According to DFT-r2SCAN, rhombohedral BaMgAu₄In₂ [R3̄m] has an energy above hull of 61 meV/atom, a cohesive energy of 3.32 eV/atom, a states at Fermi level of 0.44 per eV per atom, an unenhanced Sommerfeld coefficient of 8.32 mJ/(mol K²), a density of 10.52 g/cm³ and a formation energy with spin-orbit coupling of -0.542 eV/atom.